Simulation summary

* Ca2Au2Ga (space group Immm): r2SCAN elastic constant (C44) 20.8 GPa, elastic constant (C55) 22.9 GPa, elastic constant (C66) 40.4 GPa
* diamond cubic Si (space group Fd-3m), As on Si's site next to interstitial Cl: HSE06 transition level above valence band (+2/0) 0.46 eV, transition level below conduction band (+2/0) 0.68 eV
* gallium(III) fluoride (space group R-3c): r2SCAN formation energy -2.90 eV per atom; vs measured: formation enthalpy -1163 kJ/mol (298 K)
* Be2Ge2As3P (space group C2), holes: HSE06 with spin–orbit coupling highest power factor over relaxation time (300 K) 8.1 ×10¹⁰ W/(m K² s), highest power factor over relaxation time (600 K) 29 ×10¹⁰ W/(m K² s), highest power factor over relaxation time (900 K) 58 ×10¹⁰ W/(m K² s)
* AgInGa (space group F-43m): r2SCAN states at the Fermi level 0.33 per eV per atom
* (10-10) Ba3Sr3As2P4 surface (space group P-62m), top layer Ba, then 2 P: r2SCAN+rVV10 outer atoms move out from slab middle (Ba) 0.01 Å
* Ta5Mn (space group Cmmm), -1.5% biaxial strain in the (001) plane: r2SCAN lattice constant a 4.550 Å, lattice constant b 13.40 Å, lattice constant c 3.265 Å, density 16.00 g/cm³, mean distance to the nearest neighbour 2.718 Å, shortest distance from Ta to its first shell of neighbours 2.639 Å
* Ca5FeO6 (space group C2/m), at 600 K: r2SCAN+U median free path (heat carriers) 15 nm, median speed (heat carriers) 4.3 km/s, median lifetime (heat carriers) 3.3 ps